Simulation summary

With DFT (r2SCAN), we obtain for orthorhombic HfNb$_2$Mn in Immm, orthorhombic a bulk modulus of 171 GPa.
Calculations on CrSi in P213 with r²SCAN0 yield a spin moment of Cr of 3.23 μB.